Crystal; Symmetry; Functional; Result
HgCdSeTe; P-4m2; SOGGA; "unit cell volume 248.2 Å³; number of formula units Z 2"
PtNi3Al4; No. 139; GGA-PBEsol; volume of the conventional unit cell (Z = 2) 198.8 Å³
YCuC; P42/mmc; r2SCAN+rVV10; unit-cell volume (Z = 2) 93.97 Å³
BaMgYTaO6; No. 216; rMS-RPBEl; "unit cell volume 521.3 Å³; number of atoms in the cell 40"
MnCo2Pd; P4mm; GGA-PBE; unit cell volume (4 atoms) 51.45 Å³
BaHfS3; No. 65; GGA-PBEsol; "conventional cell volume 482.6 Å³; number of formula units Z 4"
KBaAgHfS4; No. 112; HSE; "volume of the unit cell 448.3 Å³; number of formula units Z 2; volume per atom 28.02 Å³"
Ti2ZnO; No. 63; r²SCAN; "unit cell volume 200.2 Å³; number of formula units Z 4"